First-principles data

We ran r2SCAN+U on KNaMoF₆ [P-31c] and found that its E above hull is 22 meV/atom and its density ρ is 2.92 g cm⁻³.
When Hf₂Bi [I4/mmm] is calculated with LDA, the calculated band gap is 0.00 eV.
We ran HSE06 + SOC on conduction electrons in ordered Cd₀.₂Zn₀.₈Se [R3m] and found that its Seebeck coefficient (1e+18 cm⁻³ doping, 900 K) is -381 uV/K, its Seebeck coefficient (1e+19 cm⁻³ doping, 900 K) is -194 uV/K and its Seebeck coefficient (1e+20 cm⁻³ doping, 900 K) is -62 uV/K.
When the (11-20) face of PbCdSnS₃ [P3m1] (8.1 Å film) is calculated with PBEsol, the surface EA is 3.52 eV.
When Ca2FeTaO6 [P21/c] is calculated with r2SCAN+U, the paramagnetic Curie temperature θ_p is -91 K.
When La₂Al₂GeS₈ [Cmc2₁] is calculated with r²SCAN, the dimensionless Fröhlich coupling strength for electrons is 2.07, the polaron binding energy for electrons is 65 meV, the electron effective mass including polaronic renormalisation is 1.4 m_0 and the average longitudinal optical (LO) phonon energy is 31 meV.
We ran r²SCAN on Co3Ni3Ir [P63/m] and found that its Co-site V_zz is 3.98 ×10²¹ V/m², its asymmetry parameter of the electric field gradient at Co is 0.24, its modulus of the cobalt nuclear quadrupole coupling e²Qq/h is 40.5 MHz, its highest NQR transition frequency for Co is 8.62 MHz, its Ni-site V_zz is -1.00 ×10²¹ V/m² and its asymmetry parameter of the electric field gradient at Ni is 0.01.
We ran r2SCAN with HSE06 band edges on the Ti₂AlN/BeTe(110) interface (remark: this method failed a lab check: a barrier's change between two contacts on one III–V crystal; this method failed a lab check: a barrier's change between two nitrides or other such compounds on Si or Ge) and found that its n-SBH is 1.69 eV and its p-SBH is 0.72 eV.
We ran HSE06 on Cr₂UVO₈ [Cmmm] and found that its calculated minimum vertical gap between the valence and conduction bands is 2.11 eV.
When C10H10AuCl5N2 [Ibam] is calculated with r2SCAN+rVV10, the DOS effective mass m_d* of the conduction band is 3.2 m_0, the 300 K effective density of conduction-band states N_C is 1.4e+20 per cm³, the energy difference between the first and second conduction bands is 0.29 eV, the hole effective mass is 4.0 m_0, the valence-band density-of-states effective mass is 10 m_0 and the effective density of states in the valence band at 300 K is 8.5e+20 per cm³.
When Ca₂Mg₃In [R-3m] is calculated with r²SCAN, the worst-axis resistivity scaling figure of merit ρ_0 × λ is 16.3 ×10⁻¹⁶ Ω m².
We ran r²SCAN on NiScON [P4/mmm] (at 300 K) and found that its cubic anharmonic force as a percentage of the harmonic force at classical thermal displacements is 15, its four-phonon percentage of the total scattering rate of heat-carrying phonons is 16 and its Wigner coherence term as a percentage of total κ_L is 1.
When SrGeSO6 [P312] is calculated with r²SCAN, the static dielectric constant κ is 10.0.
We ran HSE06 on the oxygen 1s core state in β-Mg₂V₂O₇ and found that its E_B measured from E_VBM is 526.50 eV.
We ran r²SCAN on CaScGa₂ [Amm2] and found that its mean atomic volume is 22.8 Å³/atom.
When electrons in ScIr3B4 [P63/m] is calculated with r2SCAN + SOC (remark: The undoped crystal's own electrons and holes change the coefficient by 10 μV/K or more up to 10²¹ per cm³ at 300 K, up to 10²¹ at 600 K and up to 10²¹ at 900 K, and the second set's often at heavier doping and lower temperature too. Those values, of which some even have their sign reversed, hang on the overlap, and on giving electrons and holes the same relaxation time. r2SCAN can close a real gap. HSE06 gives these bands no gap), the peak relaxation-time-normalized power factor at 300 K is 0.55 ×10¹⁰ W/(m K² s), the peak relaxation-time-normalized power factor at 600 K is 0.67 ×10¹⁰ W/(m K² s) and the peak relaxation-time-normalized power factor at 900 K is 1.3 ×10¹⁰ W/(m K² s).
We ran r²SCAN on LaIr₃AuB [P6/mmm] and found that its reflectance at 450 nm is 48 %, its reflectance at 550 nm is 46 %, its reflectance at 633 nm is 55 % and its reflectance at 650 nm is 57 %.
When Rb₃EuSb₂O₆ [P-3m1] is calculated with HSE06, the calculated minimum vertical gap between the valence and conduction bands is 2.79 eV.
When K₂Ge₃Cl₈ [C2/m] is calculated with r2SCAN+rVV10, the DOS effective mass m_d* of the conduction band is 0.81 m_0, the 300 K effective density of conduction-band states N_C is 1.8e+19 per cm³, the energy difference between the first and second conduction bands is 0.82 eV, the hole effective mass is 4.8 m_0, the valence-band density-of-states effective mass is 8.8 m_0 and the effective density of states in the valence band at 300 K is 6.5e+20 per cm³.
When Sr₄ZnCdP₂As₂ [Pm] is calculated with SevenNet-l3i5 (machine-learned potential), the wavenumber of the lowest-lying optical phonon at the Brillouin zone centre (negative if imaginary) is 47.89 cm⁻¹.
When Zr₃Mn₂In₃ [P-62m] is calculated with r²SCAN, the worst-axis resistivity scaling figure of merit ρ_0 × λ is 35.5 ×10⁻¹⁶ Ω m² and the charge-current spin polarization P_j is 44 %.
When ScZr₄Cd [Cmmm] is calculated with PET-MAD-S 1.6 (machine-learned potential), the E_form is -0.06 eV per atom.
When CaPd₃P₂ [C2/m] is calculated with r²SCAN, the spectral extent of optical hyperbolicity is 0.00 eV and the average interband ε₂ between 800 and 2500 nm is 38.
We ran r2SCAN+rVV10 with HSE06 band edges on P42/mnm MgF2(101) on P-31m SrSb2O6(11-20) and found that its valence band lineup (MgF₂ measured from SrSb₂O₆) is -0.985 eV and its conduction band lineup (MgF₂ measured from SrSb₂O₆) is 3.79 eV.
We ran r²SCAN on L12 VRh₃ and found that its E_form is -0.42 eV per atom.
When spinel ZnCr₂Se₄ is calculated with r²SCAN, the Zn-site V_zz is 0.00 ×10²¹ V/m², the Cr-site V_zz is -0.89 ×10²¹ V/m², the asymmetry parameter of the electric field gradient at Cr is 0.00, the modulus of the chromium nuclear quadrupole coupling e²Qq/h is 3.23 MHz, the highest NQR transition frequency for Cr is 1.62 MHz and the Se-site V_zz is 7.26 ×10²¹ V/m².
When Pt(100) deposited on MnPt(001), lattice match 2 is calculated with r2SCAN+rVV10, the W_sep is 6.03 J/m², the shortest interatomic distance across the interface is 2.66 Å and the ΔΦ (Pt relative to MnPt) is 1.29 eV.
We ran r²SCAN on SrMgZnSn₂ [P4/nmm] and found that its shortest Zn–Sn bond length is 2.62 Å, its shortest Mg–Sn bond length is 2.91 Å and its shortest Sr–Zn bond length is 3.56 Å.
We ran r2SCAN+U on CuCoCrO₄ [P4₁22] and found that its average second-order on-site IFC of Cu atoms is 129 N/m, its average second-order on-site IFC of Co atoms is 472 N/m, its average second-order on-site IFC of Cr atoms is 371 N/m and its average second-order on-site IFC of O atoms is 252 N/m.
We ran r²SCAN on the (0 0 1) face of RbCu₂TaS₄ [C2/m] and found that its workfunction is 2.16 eV.
When Mn2MoO5 [I41/amd] is calculated with r2SCAN+U, the E_form is -1.95 eV per atom.
When CdTe [P63/m] is calculated with r2SCAN+rVV10, the DOS effective mass m_d* of the conduction band is 0.15 m_0, the 300 K effective density of conduction-band states N_C is 1.4e+18 per cm³, the energy difference between the first and second conduction bands is 0.76 eV, the hole effective mass is 0.51 m_0, the valence-band density-of-states effective mass is 0.79 m_0 and the effective density of states in the valence band at 300 K is 1.8e+19 per cm³. Experimentally, CdTe (zincblende, F-43m) has a hole mass of 0.66 m_e (77 K).